rhombohedral CdHgZn2S4 (R3m); SevenNet-0 (machine-learned potential); unit cell volume (hexagonal axes) 559.2 Å³; number of formula units Z 3; volume per atom 23.30 Å³